Compound  Symmetry  Method  Remark  Result
CuMgInTe3  Cm  r2SCAN+rVV10  -  E_f -0.54 eV atom⁻¹
Sr2RhIrO8  P-1  r2SCAN meta-GGA  -  average phonon wavenumber 345 cm⁻¹; Debye characteristic temperature from the first moment of the phonon spectrum 663 K; largest phonon band gap 51 cm⁻¹; zero-point vibrational energy (ZPVE) 64.2 meV/atom; specific heat cv at 298 K 0.386 J/(g K)
Fe2Rh3Au3Al4  I4/mmm  MACE-MPA-0 (machine-learned potential)  doubtful: it relaxed to a cell whose proportions differ from the given one's by over 8%  isotropic shear modulus μ (Hill approximation) 49.48 GPa; polycrystalline Young's modulus (Hill) 134.9 GPa; max. Γ phonon freq. (computed cell) 302.7 cm⁻¹; Poisson's ratio from the Hill-averaged bulk and shear moduli 0.363; vL (polycrystal) 4.650 km/s; vt (polycrystal) 2.157 km/s
Ti4GeN2  Cmcm  isotropic Eliashberg theory in r2SCAN  -  isotropic Migdal–Eliashberg critical temperature 0.1 K